1. GeTe1−xSex (x = 0.378) (R3m), chemically disordered alloy: r²SCAN+rVV10 mean first-shell distance R for Ge–Te pairs 2.81 Å, mean first-shell distance R for Ge–Se pairs 2.63 Å
2. CaSnxZr1−xO3 (x = 0.125) (Pnma), chemically disordered alloy: r²SCAN mean first-shell distance R for Sn–O pairs 2.07 Å, mean first-shell distance R for Zr–O pairs 2.10 Å
3. InxSc1−xTaO4 (x = 0.9) (P2/c), chemically disordered alloy: r²SCAN mean first-shell distance R for In–O pairs 2.17 Å, mean first-shell distance R for Sc–O pairs 2.13 Å
4. Sc2Te2.25Se0.75 (Fddd), chemically disordered alloy: r²SCAN+rVV10 mean first-shell distance R for Sc–Te pairs 2.91 Å, mean first-shell distance R for Sc–Se pairs 2.74 Å
5. Ir0.746Rh0.254 (Fm-3m), random alloy: r²SCAN mean nearest-neighbour Ir–Ir distance 2.71 Å, mean first-shell distance R for Ir–Rh pairs 2.71 Å, mean nearest-neighbour Rh–Rh distance 2.71 Å
6. HfxW1−xSe2 (x = 0.952) (P-3m1), chemically disordered alloy: r²SCAN+rVV10 mean first-shell distance R for Hf–Se pairs 2.67 Å, mean first-shell distance R for W–Se pairs 2.60 Å
7. GdTixSc1−xO3 (x = 0.125) (Pnma), chemically disordered alloy: r²SCAN+U mean first-shell distance R for Ti–O pairs 2.06 Å, mean first-shell distance R for Sc–O pairs 2.10 Å
8. BaxSr1−xMoO4 (x = 0.5) (I4_1/a), chemically disordered alloy: r²SCAN mean first-shell distance R for Ba–O pairs 2.74 Å, mean first-shell distance R for Sr–O pairs 2.63 Å
9. TixHf1−xCuSn (x = 0.75) (P6_3mc), chemically disordered alloy: r²SCAN mean first-shell distance R for Hf–Sn pairs 3.00 Å
10. SrMoxRu1−xO3 (x = 0.75) (P4/mmm), chemically disordered alloy: r²SCAN+U mean first-shell distance R for Mo–O pairs 2.02 Å, mean first-shell distance R for Ru–O pairs 2.00 Å
11. AgInxSc1−xO2 (x = 0.5) (R-3m), chemically disordered alloy: r²SCAN mean first-shell distance R for In–O pairs 2.18 Å, mean first-shell distance R for Sc–O pairs 2.12 Å
12. Y0.75Sc0.25Ni4As2 (P42/mnm), random alloy: r²SCAN mean first-shell distance R for Y–Ni pairs 3.16 Å, mean first-shell distance R for Y–As pairs 2.90 Å, mean first-shell distance R for Sc–Ni pairs 3.16 Å, mean first-shell distance R for Sc–As pairs 2.84 Å